Within DFT (r2SCAN), RbPaO₂S [P4mm] is found to have a V/N of 20.6 A^3/atom. Mg2Ir2Si [P4/mbm] was studied in DFT (r2SCAN), where its ρλ along the worst axis equals 26.8 ×10⁻¹⁶ Ω m².